Simulation summary

r²SCAN+rVV10 run on Ta3Nb (Fm-3m), (210) surface finished: workfunction = 4.17 eV
DFT (r2SCAN) run on Ti3O2 (R-3c, #167), (0001) surface plane, O-terminated, with 3 Ti beneath finished: workfunction = 4.46 eV
DFT (r2SCAN) run on Sc5MgCo4 (P4/mmm, #123), (001) surface plane, Mg-terminated, with Sc beneath finished: workfunction = 3.31 eV
DFT-PBEsol run on Nb4Ru5Co (C2/m, #12), (010) surface plane, 8.4 Å film finished: workfunction = 4.60 eV
DFT (r2SCAN) run on G-phase Nb6Ni16Si7, (110) surface plane, terminated by 2 Ni, with 2 Nb beneath finished: workfunction = 4.49 eV
HSEsol+SOC run on ScZrIn (P63/mmc, #194), (10-10) surface plane, 13.0 Å film finished: workfunction = 3.62 eV
r²SCAN+rVV10 run on Bi2SnSb2Se4 (P-3m1, #164), (0001) surface plane finished: workfunction = 3.74 eV
DFT-PBEsol run on W5Mo (C2/m, #12), (110) surface plane, 6.0 Å film finished: workfunction = 4.27 eV